GaIn4As3P2 in R3m, no. 160 / DFT (r2SCAN) / volume of the unit cell (hexagonal axes, 30 atoms) 788.0 Å³
Nb2Fe3Co in P63/mmc, no. 194 / MACE-MPA-0 (machine-learned potential) / volume of the unit cell (Z = 2) 158.1 Å³ / volume per atom 13.17 Å³
NbWMn4 in P-3m1, no. 164 / DFT-PBEsol / volume of the unit cell (Z = 2) 148.2 Å³ / volume per atom 12.35 Å³
MoWGe2Si2 in Amm2, no. 38 / r²SCAN+rVV10 / volume of the unit cell 508.3 Å³ / number of formula units Z 6
CuIn in P6/mmm, no. 191 / r²SCAN+rVV10 / volume of the unit cell (Z = 3) 108.5 Å³
Pd in Fm-3m / DFT (r2SCAN) / volume of the unit cell (4 atoms) 59.65 Å³ / volume per atom 14.91 Å³
HgS in P42/mnm / DFT (r2SCAN) / volume of the unit cell 219.9 Å³ / number of formula units Z 4 / volume per atom 27.49 Å³
Cs2YAgF6 in Fm-3m, no. 225 / SevenNet-l3i5 (machine-learned potential) / volume of the unit cell (40 atoms) 829.8 Å³ / volume per atom 20.74 Å³